r2SCAN predicts that the Y-Co-Sn compound Y₂CoSn₆ (Cmmm) has an optical reflectivity R at 450 nm of 51 %, an optical reflectivity R at 550 nm of 55 %, an optical reflectivity R at 633 nm of 57 % and an optical reflectivity R at 650 nm of 57 %.

r2SCAN gives hexagonal WSi₂ an E_form of -0.24 eV atom⁻¹. Experiment gives WSi2 (I4/mmm) a formation enthalpy of -91.8 kJ/mol, or -0.317 eV/atom.

HSE06 gives LiInCr4S8 (F-43m) a calculated band gap of 1.66 eV.

r2SCAN gives Sr4Cu3In (Pmm2) a shear modulus μ of 12.7 GPa, an E of 33.2 GPa, a Poisson's ratio σ of 0.30, a density ρ of 4.48 g/cm³, a bulk modulus under hydrostatic loading of 27.6 GPa and a universal anisotropy index A^U of 1.5.

r2SCAN gives GaAl2As3 (I-4m2) (+1% uniaxial strain along [001]) a strain energy per atom of 0.588 meV per atom and a stress along the uniaxial loading direction (positive for tension) of 0.855 GPa.

EAM (force field) gives Ta3W2 (I4/mmm) a V/N of 17.0 Å^3/atom.

r2SCAN gives the calcium platinum oxide Ca₆PtO₈ (Fm3̄m) a shear modulus μ of 67.5 GPa, an E of 169 GPa, a Poisson's ratio σ of 0.25, a density ρ of 4.44 g/cm³, a bulk modulus under hydrostatic loading of 113 GPa and a universal anisotropy index A^U of 0.16.

r2SCAN predicts that ScPtP (Pnma) has an average Bader charge of Sc of 1.64 e, an average Bader charge of Pt of -0.81 e and an average Bader charge of P of -0.82 e.